DFT results

compound  space group  method  result
PdRh$_{2}$  I4/mmm  DFT-LDA  unit cell volume (Z = 2) 81.42 Å³
CuSn$_{4}$  Ccce  r2SCAN+D3(BJ)  unit cell volume (20 atoms) 468.6 Å³
CaScAl$_{3}$O$_{7}$  P2$_{1}$/c  HSE  cell volume V (Z = 4) 649.9 Å³
AcPt$_{2}$Ge$_{2}$  I4/mmm  r²SCAN  unit cell volume (10 atoms) 207.0 Å³
Zr$_{2}$Ti$_{2}$MoC$_{4}$  Cm  GGA-PBEsol  unit-cell volume (Z = 2) 219.6 Å³
KAgP2O6  P21/c  HSE  cell volume (Z = 4) 615.6 Å³; volume per atom 15.39 Å³
rhombohedral Fe1 O2 Tl1  R-3c, no. 167  r2SCAN+rVV10  cell volume (hexagonal axes, Z = 12) 749.3 Å³; volume per atom 15.61 Å³
PrPdIn  P-62m  r²SCAN  unit cell volume (Z = 3) 212.2 Å³
Sr$_{2}$SnO$_{4}$  P2$_{1}$/m  AM05  unit cell volume 251.7 Å³; number of formula units Z 2
Sr$_{3}$CaAg$_{2}$  C2/m  r²SCAN  unit cell volume 932.2 Å³; number of formula units Z 4; volume per atom 38.84 Å³
Ni2TiSiO6  P-1  r2SCAN+U  unit-cell volume 819.2 Å³; number of formula units Z 8
HfAl$_{3}$Si  P4$_{2}$/nmc  r²SCAN  cell volume 335.8 Å³; number of atoms in the cell 20
BaNi  P6$_{3}$/mmc  r²SCAN  conventional cell volume 262.7 Å³; number of formula units Z 4; volume per atom 32.84 Å³
LiV4C4  I4/m  r²SCAN  cell volume 182.9 Å³; number of atoms in the cell 18
Ta9Fe21Al10  P4/m  r²SCAN  unit cell volume (40 atoms) 499.2 Å³
CoPt$_{5}$Fe$_{2}$  I4/mmm  PET-OMat-S (machine-learned potential)  volume of the conventional unit cell 229.4 Å³; number of atoms in the cell 16
LaIrCo$_{2}$  C2/m  optPBE-vdW  unit-cell volume (8 atoms) 151.5 Å³
stannite Cu2CdSnS4  I-42m  revPBE0  unit cell volume 351.0 Å³; number of formula units Z 2
SiBiSe$_{3}$  P-31m  PET-OMat-S+D3(BJ) (machine-learned potential)  cell volume V 267.5 Å³; number of atoms in the cell 10
ScRu3Al2  Cmmm  r²SCAN  unit cell volume 171.5 Å³; number of atoms in the cell 12
Sc$_{4}$In$_{3}$N$_{7}$  I4/mmm  r²SCAN  unit cell volume (28 atoms) 336.3 Å³
MgZrN$_{2}$  P3m1  r²SCAN  cell volume V 50.76 Å³; number of atoms in the cell 4
SrLaAuS$_{3}$  P2$_{1}$/m  r2SCAN+rVV10  conventional cell volume 299.3 Å³; number of formula units Z 2
NbZrCN  R3m  GGA-PBEsol  unit cell volume (hexagonal axes, 12 atoms) 138.5 Å³
Pb$_{2}$TiSnO$_{6}$  P4/mmm  DFT-LDA  unit cell volume 124.6 Å³; number of atoms in the cell 10
ZrCl$_{4}$  P2/c  r2SCAN+D4  cell volume V (Z = 2) 282.7 Å³; volume per atom 28.27 Å³
NbSnS$_{3}$Se  Cm  r2SCAN+D3(BJ)  conventional cell volume (24 atoms) 553.6 Å³
Cr$_{4}$B$_{3}$N  Cmcm  r²SCAN  unit cell volume (32 atoms) 269.4 Å³
Sc$_{2}$CoGa$_{2}$  Amm2  GGA-PBEsol  cell volume (Z = 2) 166.5 Å³
perovskite YVO$_{3}$  Pnma  GGA-PBEsol  unit-cell volume (Z = 4) 218.3 Å³; volume per atom 10.92 Å³
ZnTiRh$_{2}$  Fm-3m  r2SCAN+SOC  volume of the conventional unit cell (Z = 4) 220.9 Å³
HfTi2InC  P4/mmm  optB88-vdW  volume of the unit cell 81.93 Å³; number of atoms in the cell 5